compound & symmetry & functional & long-wavelength limit of the optical refractive index n$_{∞}$ & optical dielectric constant & n at 589 nm & long-wavelength refractive-index anisotropy & birefringence at a wavelength of 589 nm & ν$_{d}$ \\
\hline
C12H10AgN3O5 & C2 & r2SCAN+rVV10 shifted to the HSE06 gap & 1.80 & 3.23 & 1.85 & 0.334 & 0.368 & 21 \\